GW (G₀W₀@HSE06) run on cubic cesium hydride (CsH) [Pm-3m, No. 221] finished: calculated band gap = 5.14 eV; vs measured: CsH (Fm-3m): band gap 4.4 eV (at zero pressure)